First-principles data

eulytine (Bi4Si3O12) by HSE06+D3 => polycrystalline shear modulus G 59.3 GPa, isotropic Young's modulus 140 GPa, polycrystalline Poisson's ratio ν 0.179, elastic stiffness coefficient c11 158 GPa, elastic stiffness coefficient c12 30.0 GPa, elastic stiffness coefficient c13 30.0 GPa
(001) V2O5 surface (C2/m), top layer O, then V, from the bulk band edges by r2SCAN => surface EA 6.83 eV; vs experiment: V2O5 (Pmmn): surface electron affinity = 6.46 eV
CaCu3 (R-3m) by r2SCAN => G-modulus 33.1 GPa, Young modulus 87.9 GPa, Poisson's ratio 0.33, crystal density 6.06 g/cm3, bulk modulus 85.2 GPa, universal elastic anisotropy (A_U) 0.15
GaAlSb2 (R3m), Si on Ga's site, in the growth that favours it most by r²SCAN+rVV10 with HSE06 band edges => formation energy (charge +1, Fermi level at VBM) 0.23 eV, formation energy (charge 0, Fermi level at VBM) 1.27 eV, formation energy (charge -1, Fermi level at VBM) 2.81 eV
tetragonal AlInAs2(100) [zincblende (110)] covered by tetragonal ZnCN2(110) by r²SCAN+rVV10 => interface separation energy 0.91 J m-2, minimum interfacial distance 1.95 Å, interface dipole barrier 0.16 eV
wurtzite AlN (P63mc), S on N's site next to Ti on Al's site by HSE06 (remark: at or just beyond a band edge in HSE06) => transition level ε(0/−1) measured from the VBM 5.75 eV, transition level ε(0/−1) measured down from the CBM -0.15 eV
Li3SmY2Se6 (C2/m) by r²SCAN shifted to the HSE06 gap => refractive index n (λ → ∞) 2.46, electronic contribution to the dielectric constant 6.05, real part of the complex refractive index at 589 nm 2.63, Δn(λ → ∞) 0.101, optical birefringence at 589 nm 0.136, direct absorption onset at α = 1 μm⁻¹ 3.45 eV
Ba2ZnMoN4 (Pmmn) by r2SCAN (remark: elastically unstable) => 11 component of the elastic stiffness tensor in Voigt notation 193 GPa, 12 component of the elastic stiffness tensor in Voigt notation 38.1 GPa, 13 component of the elastic stiffness tensor in Voigt notation 57.4 GPa, 22 component of the elastic stiffness tensor in Voigt notation 150 GPa, 23 component of the elastic stiffness tensor in Voigt notation 59.8 GPa, 33 component of the elastic stiffness tensor in Voigt notation 173 GPa
La2TiIr4Ga3 (P-4m2) by r2SCAN => La-5d N(E_F) per eV per La atom 0.56, La-4f N(E_F) per eV per La atom 0.071, Ti-3d N(E_F) per eV per Ti atom 0.93, Ir-5d N(E_F) per eV per Ir atom 0.33, Ga-4s N(E_F) per eV per Ga atom 0.061, Ga-4p N(E_F) per eV per Ga atom 0.35
HfMn6Sn6 (P6/mmm) by r2SCAN => volume scaling exponent of the magnetic moment 0.94, bulk modulus 64.9 GPa
Sc6Sn2O (Fm-3m) by r2SCAN => ε_2^inter(3 eV) 11, ε_2^inter(5 eV) 9.2
Zn2P2S6 (C2/m), electrons in the conduction band by r²SCAN+SOC => 600 K Seebeck coefficient when doped to 1e+18 carriers per cubic centimeter -497 μV K⁻¹, 600 K Seebeck coefficient when doped to 1e+19 carriers per cubic centimeter -307 μV K⁻¹, 600 K Seebeck coefficient when doped to 1e+20 carriers per cubic centimeter -176 μV K⁻¹, 600 K Seebeck coefficient when doped to 1e+21 carriers per cubic centimeter -125 μV K⁻¹